Simulation summary

- FeAl3Si2 (100) (Pbcn)/ScNbO4 (110) (P2/c) interface: r2SCAN+rVV10 with HSE06 band edges (remark: this method failed a lab check: a barrier's change between two metals on one substrate) n-SBH 0.61 eV, p-SBH 4.53 eV
- PdSb on AlP (001): r2SCAN with HSE06 band edges (remark: this method failed its lab check) n-SBH 0.85 eV, p-SBH 1.41 eV
- Ir (100) (Fm-3m)/CaMnO3 (010) (Pnma) interface: r2SCAN+rVV10 with HSE06 band edges (remark: this method failed a lab check: a barrier's change between two metals on one substrate) n-SBH -0.05 eV, p-SBH 1.96 eV
- ScAl3 (100) (Pm-3m)/GeTe (11-20) (R3m) interface: r2SCAN+rVV10 with HSE06 band edges (remark: this method failed a lab check: a barrier's change between two metals on one substrate) n-SBH 0.48 eV
- P4/mbm V3B2(100) on R3m InGaZnO4(11-20): r2SCAN+rVV10 with HSE06 band edges (remark: this method failed a lab check: a barrier's change between two metals on one substrate) n-SBH -0.03 eV, p-SBH 3.02 eV
- a-Al0.9Y0.1O0.91N0.39/GaN interface: r2SCAN with hybrid band edges (remark: a learned potential made the glass; this method failed a lab check: barrier for electrons) ΔEc (barrier for electrons) 1.806 eV
- Ti (0001) (P63/mmc)/MgMoN2 (0001) (P63/mmc) interface: r2SCAN+rVV10 with HSE06 band edges (remark: this method failed a lab check: a barrier's change between two metals on one substrate) n-SBH 1.51 eV, p-SBH -0.229 eV
- C2/m Hf2Te(001) on Cmcm InPO4(001): r2SCAN+rVV10 with HSE06 band edges (remark: this method failed a lab check: a barrier's change between two metals on one substrate) n-SBH 2.08 eV, p-SBH 2.45 eV
- Ru (0001)/olivine-type BeAl2O4 (100) interface: r2SCAN+rVV10 with HSE06 band edges n-SBH 5.11 eV
- Cr3Si on BAs(110): r2SCAN with HSE06 band edges (remark: this method failed a lab check: a barrier's change between two contacts on one III–V crystal; this method failed a lab check: a barrier's change between two nitrides or other such compounds on Si or Ge) n-SBH 1.15 eV, p-SBH 0.61 eV
- Pd5B2 on Ge (110): r2SCAN with HSE06 band edges (remark: this method failed its lab check) n-SBH 0.63 eV, p-SBH 0.03 eV
- C49-TiSi2(010)/Si0.5Ge0.5(001) interface with interstitial fluorine, areal density 1.62 × 10¹⁴ cm⁻²: HSE (remark: another sort of site lies lower; an idealized interface; the same calculation in r2SCAN failed its lab check) ΦBn 0.51 eV, hole barrier height 0.42 eV
- PtSe2 (0001) (P-3m1)/NaInSe2 (11-20) (R-3m) interface: r2SCAN+rVV10 with HSE06 band edges (remark: this method failed a lab check: a barrier's change between two metals on one substrate) n-SBH 0.698 eV, p-SBH 1.08 eV